Computed values

Q: What does r2SCAN+rVV10 give for RbOs2O6 (rubidium osmium oxide) [#227]?
A: The mass density is 7.29 g/cm^3, the formation energy with respect to competing phases is 5 meV/atom, the cohesive energy of the solid is 5.26 eV per atom and the density of states at the Fermi level is 0.24 per eV per atom.